Computed values

La<sub>2</sub>Rh<sub>5</sub>B<sub>4</sub> (Fmmm, orthorhombic) by r2SCAN → unscreened plasma frequency 2.7 eV, r.m.s. band velocity at the Fermi level 0.34 ×10⁶ m/s, D(E<sub>F</sub>) including both spins 0.35 per eV per atom, λ<sub>e</sub>-ph 0.35, transport EPC parameter 0.34, energy below which phonons contribute 50% of the transport coupling constant λ<sub>tr</sub> 16 meV